compound; space group; case; theory; remark; formation energy [eV]
thallium cyanamide (Tl2CN2); P-1; neutral nitrogen-on-carbon antisite (site 2 of 2), 30-atom cell, from the pure elements; HSE06; doubtful: it includes the strain energy of another functional's geometry; 2.44
orthorhombic SrCuO2; -; neutral vacancy on the copper sublattice, Cu-rich; r2SCAN; -; 1.84
Sn2Ge3Si7; Pm; neutral Ge-on-Si antisite (site 4 of 7), 24-atom cell, from the pure elements; r2SCAN; -; -0.09